First-principles data

Formula	Space group	Theory	Result
double perovskite NaLaMgWO$_6$	C2/m	HSE06	conventional cell volume 479.6 Å³; number of formula units Z 4; volume per atom 11.99 Å³
Bi$_2$MgTiO$_6$	R3	HSE06	conventional cell volume (hexagonal axes) 379.2 Å³; number of atoms in the cell 30; volume per atom 12.64 Å³
Au$_2$PdSn	I$\bar{4}$m2	r²SCAN+SOC	conventional cell volume 141.8 Å³; number of formula units Z 2
Li$_2$BaS$_2$	P$\bar{3}$m1	PET-OMat-S+D3(BJ) (machine-learned potential)	conventional cell volume 109.4 Å³; number of atoms in the cell 5
Ag$_2$HgSiTe$_2$Se$_2$	C2	r²SCAN+rVV10	conventional cell volume 441.8 Å³; number of formula units Z 2
Y$_6$CoBi$_2$	P$\bar{6}$2m	SOGGA11	conventional cell volume 260.6 Å³; number of atoms in the cell 9
WTi2VO8	Pmmm	PBE	conventional cell volume 129.7 Å³; number of atoms in the cell 12; volume per atom 10.81 Å³
BaGe	Cmcm	PET-OMat-S (machine-learned potential)	conventional cell volume 272.8 Å³; number of formula units Z 4
MnCoNi6	P4/mmm	SevenNet-0 (machine-learned potential)	conventional cell volume 88.26 Å³; number of formula units Z 1
ScGaO$_3$	R3c	r²SCAN	conventional cell volume (hexagonal axes) 318.0 Å³; number of atoms in the cell 30
In2GaAlSb4	P-4m2	PBEsol	conventional cell volume 252.9 Å³; number of formula units Z 1; volume per atom 31.61 Å³
TiSn$_3$S$_4$Te$_4$	C2/m	PBEsol	conventional cell volume 643.3 Å³; number of atoms in the cell 24
Rb4CdP2	R-3m	PBEsol	conventional cell volume (hexagonal axes, Z = 3) 821.5 Å³
Sr$_2$IrGaN	P4/mmm	r²SCAN	conventional cell volume 111.7 Å³; number of formula units Z 1
Ti$_4$Mo$_3$	I4/mmm	PET-OMat-S (machine-learned potential)	conventional cell volume 229.2 Å³; number of formula units Z 2
CoNi$_2$Si$_4$Ge$_2$	Imm2	PBE	conventional cell volume 251.0 Å³; number of atoms in the cell 18
Ti$_{10}$Si$_3$As$_3$	P$\bar{6}$2m	r²SCAN	conventional cell volume 248.5 Å³; number of atoms in the cell 16
Sn$_4$SeS$_7$	P3m1	rVV10	conventional cell volume 288.5 Å³; number of formula units Z 1; volume per atom 24.04 Å³
YScCTe	P6$_3$mc	PBEsol	conventional cell volume (8 atoms) 156.1 Å³
La$_2$Pt$_6$Zn	P$\bar{3}$m1	r²SCAN	conventional cell volume 171.3 Å³; number of atoms in the cell 9
GeS$_2$	Pa$\bar{3}$	PBE+D3(BJ)	conventional cell volume (12 atoms) 212.1 Å³
NiHf$_2$O$_6$	P2$_1$2$_1$2	r²SCAN+U	conventional cell volume (18 atoms) 201.1 Å³
Ca$_2$LaFeO$_6$	R$\bar{3}$	PBE	conventional cell volume (hexagonal axes) 405.5 Å³; number of atoms in the cell 30; volume per atom 13.52 Å³
NiWTe	P3m1	rVV10	conventional cell volume (Z = 1) 54.14 Å³
(H3O)Na2(HF)2(HF2)F2	C2/m	r²SCAN+rVV10	conventional cell volume (60 atoms) 611.4 Å³; volume per atom 10.19 Å³
C$_3$H$_3$KO$_3$	P2$_1$/c	r²SCAN+rVV10	conventional cell volume (Z = 4) 481.6 Å³; volume per atom 12.04 Å³
Cr$_3$Ge	Pm$\bar{3}$n	SevenNet-l3i5 (machine-learned potential)	conventional cell volume (8 atoms) 96.56 Å³; volume per atom 12.07 Å³
RbO$_3$Br	R3m	PBEsol+D3(BJ)	conventional cell volume (hexagonal axes, Z = 3) 249.5 Å³
TaRuN	P4/nmm	PBEsol	conventional cell volume (Z = 2) 70.65 Å³
MgCu$_4$Tl	F$\bar{4}$3m	WC	conventional cell volume 345.6 Å³; number of formula units Z 4
cubic LaAlO$_3$	-	PBEsol	conventional cell volume 53.63 Å³; number of formula units Z 1
KYSn$_2$O$_6$	Amm2	MACE-MPA-0 (machine-learned potential)	conventional cell volume 273.7 Å³; number of formula units Z 2; volume per atom 13.69 Å³